Q: What does r2SCAN give for ZnBa2Sb [Fm-3m, No. 225]?
A: The volume is 36.0 Å³/atom.

Task: estimate the r2SCAN result for Cs2CaHf11N16 [P-3m1] (no spin).
Answer: volume 15.6 Å³/atom